DFT results

DFT-r2SCAN gives Mo<sub>2</sub>MnB<sub>4</sub> in Immm a magnetic moment per atom of 0.0 μB per atom.
DFT-r2SCAN gives Ba2RhTaO6 in P-3m1 a magnetic moment per atom of 0.0 μB per atom.
DFT-PBE predicts that double perovskite Ba<sub>2</sub>ScSbO<sub>6</sub> has a magnetic moment per atom of 0.0 μB per atom.
HSE06+D3 predicts that TlHgAuSe<sub>2</sub> in P2/c has a magnetic moment per atom of 0.0 μB per atom.
DFT-r2SCAN gives CaAg<sub>2</sub> in Imma a magnetic moment per atom of 0.0 μB per atom.
r2SCANh predicts that Lu2MgSnO6 in R3 has a magnetic moment per atom of 0.0 μB per atom.
DFT-r2SCAN gives Zr<sub>2</sub>PdN in Cmcm a magnetic moment per atom of 0.0 μB per atom.
DFT-r2SCAN predicts that Zr<sub>3</sub>CdAl<sub>3</sub> in P-6m2 has a magnetic moment per atom of 0.2 μB per atom.
r2SCAN+rVV10 gives SrTl<sub>2</sub>Al<sub>2</sub> in I4/mmm a magnetic moment per atom of 0.0 μB per atom.
r2SCAN+rVV10 gives Zr<sub>2</sub>NbIn in P4/mmm a magnetic moment per atom of 0.0 μB per atom.
DFT-r2SCAN gives LaNi<sub>4</sub>Al in Cmmm a magnetic moment per atom of 0.0 μB per atom.
DFT-r2SCAN gives AuSbTe in Pca21 a magnetic moment per atom of 0.0 μB per atom.
DFT-r2SCAN predicts that CsK<sub>5</sub>O<sub>2</sub>I<sub>2</sub> in Cmmm has a magnetic moment per atom of 0.0 μB per atom.
DFT-r2SCAN predicts that PtO<sub>2</sub> (platinum(IV) oxide) in C2/m has a magnetic moment per atom of 0.0 μB per atom.
r2SCAN+rVV10 gives Ho2LuScS6 in R3 (remark: 4f moments left out) a magnetic moment per atom of 0.0 μB per atom.
DFT-PBE gives a-type potassium copper trifluoride a magnetic moment per atom of 0.0 μB per atom.
DFT-PBE predicts that EuBiO<sub>2</sub>I in Cmcm has a magnetic moment per atom of 1.4 μB per atom.
DFT-PBE predicts that Co<sub>4</sub>Pt in Pnma has a magnetic moment per atom of 1.5 μB per atom.
DFT-r2SCAN predicts that RbKCu<sub>2</sub>F<sub>6</sub> in I422 has a magnetic moment per atom of 0.0 μB per atom.
DFT-r2SCAN gives SrHgSn2O6 in Pmc21 a magnetic moment per atom of 0.0 μB per atom.
vdW-DF-cx gives SnF in R-3m a magnetic moment per atom of 0.0 μB per atom.
DFT-r2SCAN gives V<sub>2</sub>RhSb<sub>3</sub> in R-3c a magnetic moment per atom of 0.8 μB per atom.
DFT-HSE06 predicts that TlIn<sub>2</sub>F<sub>7</sub> in Cmmm has a magnetic moment per atom of 0.0 μB per atom.
DFT-PBE predicts that Pb2VO2F5 in P-1 has a magnetic moment per atom of 0.0 μB per atom.